We ran DFT (r2SCAN) on FeTiGe₂ (space group Pbam, orthorhombic) and found that its E above hull is 31 meV atom⁻¹, its cohesive energy Ec is 4.63 eV atom⁻¹, its electronic density of states at the Fermi level N(EF) is 0.50 per eV per atom, its band value of the electronic specific heat coefficient is 4.72 mJ/(mol K²) and its crystallographic density Dx is 7.18 g/cm3.
When ZnIn (space group P63/mmc) is calculated with DFT (r2SCAN), the E above hull is 23 meV atom⁻¹, the cohesive energy Ec is 1.92 eV atom⁻¹, the electronic density of states at the Fermi level N(EF) is 0.30 per eV per atom, the band value of the electronic specific heat coefficient is 1.42 mJ/(mol K²) and the crystallographic density Dx is 7.10 g/cm3.
When Ti6RhZn5 (space group Immm) is calculated with DFT (r2SCAN), the E above hull is 63 meV atom⁻¹, the cohesive energy Ec is 3.72 eV atom⁻¹, the electronic density of states at the Fermi level N(EF) is 0.55 per eV per atom, the band value of the electronic specific heat coefficient is 15.5 mJ/(mol K²) and the crystallographic density Dx is 6.52 g/cm3.
We ran DFT (r2SCAN) on InAuHf₄N₂ (space group P6̄m2, hexagonal) and found that its E above hull is 43 meV atom⁻¹, its cohesive energy Ec is 6.27 eV atom⁻¹, its electronic density of states at the Fermi level N(EF) is 0.31 per eV per atom, its band value of the electronic specific heat coefficient is 5.76 mJ/(mol K²), its crystallographic density Dx is 13.41 g/cm3 and its formation energy E_f calculated with spin–orbit coupling (SOC) is -1.175 eV atom⁻¹.
When VSb₃Se₈ (space group R3̄m, rhombohedral) is calculated with r²SCAN+rVV10, the E above hull is 8 meV atom⁻¹, the cohesive energy Ec is 3.30 eV atom⁻¹, the electronic density of states at the Fermi level N(EF) is 0.22 per eV per atom, the band value of the electronic specific heat coefficient is 6.1 mJ/(mol K²), the crystallographic density Dx is 5.64 g/cm3 and the formation energy E_f calculated with spin–orbit coupling (SOC) is -0.383 eV atom⁻¹.
When InPdNi₂Sc₄ (space group R3̄m, rhombohedral) is calculated with DFT (r2SCAN), the E above hull is 75 meV atom⁻¹, the cohesive energy Ec is 4.53 eV atom⁻¹, the electronic density of states at the Fermi level N(EF) is 0.55 per eV per atom, the band value of the electronic specific heat coefficient is 10.32 mJ/(mol K²) and the crystallographic density Dx is 6.01 g/cm3.
When Sc5BSe4 (space group I4/m) is calculated with DFT (r2SCAN), the E above hull is 26 meV atom⁻¹, the cohesive energy Ec is 5.27 eV atom⁻¹, the electronic density of states at the Fermi level N(EF) is 0.38 per eV per atom, the band value of the electronic specific heat coefficient is 8.9 mJ/(mol K²) and the crystallographic density Dx is 4.70 g/cm3.
When Pd₉Fe₂V (space group P4/mmm, tetragonal) is calculated with DFT (r2SCAN), the E above hull is 8 meV atom⁻¹, the cohesive energy Ec is 4.43 eV atom⁻¹, the electronic density of states at the Fermi level N(EF) is 0.59 per eV per atom, the band value of the electronic specific heat coefficient is 16.6 mJ/(mol K²) and the crystallographic density Dx is 10.74 g/cm3.
When ZnRb₃Br₆ (space group Cmc2₁, orthorhombic) is calculated with r²SCAN+rVV10, the E above hull is 87 meV atom⁻¹, the cohesive energy Ec is 2.77 eV atom⁻¹, the electronic density of states at the Fermi level N(EF) is 0.05 per eV per atom, the band value of the electronic specific heat coefficient is 1.3 mJ/(mol K²) and the crystallographic density Dx is 3.41 g/cm3.
We ran DFT (r2SCAN) on BiY₂O₂ (space group I4/mmm, tetragonal) and found that its E above hull is 0.0 meV atom⁻¹, its cohesive energy Ec is 6.18 eV atom⁻¹, its electronic density of states at the Fermi level N(EF) is 0.12 per eV per atom, its band value of the electronic specific heat coefficient is 1.40 mJ/(mol K²), its crystallographic density Dx is 6.89 g/cm3 and its formation energy E_f calculated with spin–orbit coupling (SOC) is -2.941 eV atom⁻¹. As measured, BiY2O2 (I4/mmm) has a Sommerfeld coefficient of 2.71 mJ/(mol K²) (polycrystal, nominal x = 1.6 sample, normal state at 1000 Oe, specific heat).
We ran DFT (r2SCAN) on SnInPtCa (space group C2/m, monoclinic) and found that its E above hull is 0.0 meV atom⁻¹, its cohesive energy Ec is 4.17 eV atom⁻¹, its electronic density of states at the Fermi level N(EF) is 0.29 per eV per atom, its band value of the electronic specific heat coefficient is 2.76 mJ/(mol K²), its crystallographic density Dx is 8.59 g/cm3 and its formation energy E_f calculated with spin–orbit coupling (SOC) is -0.801 eV atom⁻¹.
When Ca3Rh2In2 (space group Pbcm) is calculated with DFT (r2SCAN), the E above hull is 0.0 meV atom⁻¹, the cohesive energy Ec is 3.71 eV atom⁻¹, the electronic density of states at the Fermi level N(EF) is 0.52 per eV per atom, the band value of the electronic specific heat coefficient is 8.61 mJ/(mol K²) and the crystallographic density Dx is 5.39 g/cm3.